DFT results

1. As₂SO₆ (space group P2₁2₁2), chromium atom occupying an arsenic lattice site (Cr_As), in the growth regime where the defect forms most readily: r2SCAN+rVV10 with HSE06 band edges formation energy in the -3 charge state with the Fermi level at the valence band maximum 15.05 eV
2. beta-Li₃BN₂, boron-site vacancy (V_B), in the growth regime where the defect forms most readily: r2SCAN with HSE06 band edges (remark: further charges may be stable) formation energy in the -3 charge state with the Fermi level at the valence band maximum 11.61 eV
3. spinel ZnRh₂O₄, rhodium interstitial (Rhᵢ), in the growth regime where the defect forms most readily: r2SCAN with HSE06 band edges (remark: further charges may be stable) formation energy in the +3 charge state with the Fermi level at the valence band maximum 2.50 eV, formation energy in the +2 charge state with the Fermi level at the valence band maximum 3.04 eV, formation energy in the +1 charge state with the Fermi level at the valence band maximum 4.33 eV, formation energy in the 0 charge state with the Fermi level at the valence band maximum 5.79 eV
4. MgGeTeO6 (space group P-31c), Sb on Ge's site, in equilibrium with the phases into which the crystal would decompose: r2SCAN with HSE06 band edges (remark: further charges may be stable) formation energy in the +1 charge state with the Fermi level at the valence band maximum -1.92 eV, formation energy in the -1 charge state with the Fermi level at the valence band maximum 7.14 eV
5. rock-salt BaSe, selenium interstitial (Seᵢ), in the growth regime where the defect forms most readily: r2SCAN+rVV10 with HSE06 band edges formation energy in the +2 charge state with the Fermi level at the valence band maximum 0.64 eV, formation energy in the +1 charge state with the Fermi level at the valence band maximum 1.03 eV, formation energy in the 0 charge state with the Fermi level at the valence band maximum 1.46 eV, formation energy in the -2 charge state with the Fermi level at the valence band maximum 6.58 eV
6. calcium titanate-type MgAl₂O₄, fluorine atom occupying an oxygen lattice site (F_O), growth environment most conducive to this defect, lattice site 4c (0, 0.45, 0.25): r2SCAN with HSE06 band edges (remark: further charges may be stable) formation energy in the +1 charge state with the Fermi level at the valence band maximum -3.60 eV, formation energy in the -1 charge state with the Fermi level at the valence band maximum 10.75 eV
7. alpha-AgSbS2 (space group C2/c), Ag on Sb's site, in the growth that favours it most: r2SCAN with HSE06 band edges (remark: further charges may be stable) formation energy in the 0 charge state with the Fermi level at the valence band maximum 1.60 eV, formation energy in the -2 charge state with the Fermi level at the valence band maximum 2.76 eV
8. Al2CS (space group I-42d), interstitial H, in the growth that favours it most: r2SCAN with HSE06 band edges formation energy in the +1 charge state with the Fermi level at the valence band maximum -0.34 eV, formation energy in the -1 charge state with the Fermi level at the valence band maximum 3.86 eV